With r²SCAN, we obtain for LiAuGe2Cl6 (P1) a bulk modulus of 8 GPa.
Calculations on monoclinic TiV2Mo6 (C2/m) with r²SCAN yield a bulk modulus of 235 GPa.